Computed values

Pd5Pt (P4/mmm) was studied in DFT (LDA), where its computed energy gap equals 0.00 eV. LiLaMo2O8 (I-4, tetragonal) was studied in hybrid DFT (HSE06), where its computed energy gap equals 4.99 eV. Within hybrid DFT (HSE06), Na3BaYb2BiSb2 (Amm2, orthorhombic) is found to have a computed energy gap of 1.00 eV. Within DFT-PBEsol, SrPdCu4 (P-6m2) (-1.5% biaxial strain in the (0001) plane) is found to have a computed energy gap of 0.00 eV. VSbSe (C2/m) was studied in hybrid DFT (HSE06), where its computed energy gap equals 0.00 eV. Within DFT (r2SCAN), RbFeCoP2 (I-4m2, tetragonal) is found to have a computed energy gap of 0.00 eV. Within hybrid DFT (HSE06), Ag2Cl3 (C2/c, monoclinic) is found to have a computed energy gap of 0.00 eV. Within DFT-PBEsol, Sr2Ir2GeSi (P4mm, tetragonal) is found to have a computed energy gap of 0.00 eV. Within r²SCAN+rVV10, AlV(P2O7)2 (P-1) is found to have a computed energy gap of 1.64 eV. IrCo7 (Fm-3m, cubic) was studied in DFT-PBEsol, where its computed energy gap equals 0.00 eV. Within hybrid DFT (HSE06), AlZr3N2 (P63/mmc, hexagonal) is found to have a computed energy gap of 0.00 eV. CsLiSnF6 (P312, trigonal) (fixed CsLiTiF6 cell) was studied in hybrid DFT (HSE06), where its computed energy gap equals 7.79 eV. Within MS-PBEl, MgCrF6 (R-3) is found to have a computed energy gap of 0.00 eV. PbAs2O6 (P-31m) (at 7.5 GPa) was studied in GLLB-SC, where its computed energy gap equals 3.34 eV. Within hybrid DFT (HSE06), InAsTe3 (P21/c, monoclinic) is found to have a computed energy gap of 1.23 eV. V2Cu3Ir3 (P-6m2) was studied in hybrid DFT (HSE06), where its computed energy gap equals 0.00 eV. TlYW2O8 (C2/c) was studied in hybrid DFT (HSE06), where its computed energy gap equals 4.06 eV. Within DFT (LDA), Ga3Al2P2Sb3 (R3m, rhombohedral) (+0.5% biaxial strain parallel to (0001)) (remark: doubtful: the gap is so narrow that the bands may be crossed or inverted) is found to have a computed energy gap of 0.10 eV. Within DFT (r2SCAN), ZrTaCo4 (F-43m, cubic) is found to have a computed energy gap of 0.00 eV. CsKNa2Te2 (P4mm, tetragonal) (ε_biax = +2.4% in the (110) plane, all other strains zero) was studied in hybrid DFT (HSE06), where its computed energy gap equals 2.52 eV. Sr2HgF8 (Immm, orthorhombic) was studied in hybrid DFT (HSE06), where its computed energy gap equals 0.83 eV. LiRbKAs (F-43m, cubic) was studied in hybrid DFT (HSE06), where its computed energy gap equals 0.33 eV. akatoreite (Mn9Al2Si8O24(OH)8) was studied in r²SCAN+U, where its computed energy gap equals 3.28 eV. Na2LiAg3C6 (R32) (+2.25% uniaxial strain along [11-20]) was studied in DFT (r2SCAN), where its computed energy gap equals 2.22 eV.